1. LaZn5 on AlGaN2(000-1): r2SCAN interface energy 0.96 J/m²
2. Ni3Sn4/GaN(000-1): r2SCAN interface energy 1.40 J/m²
3. Au2Ga/GaAs(110): r2SCAN interface energy 0.41 J/m²
4. Ta5B6/CdZnTe2(001): r2SCAN interface energy 1.36 J/m²